[r2SCAN] Sc4AsS3 (space group R-3m, no. 166): magnetic moment = 0.00 μB per atom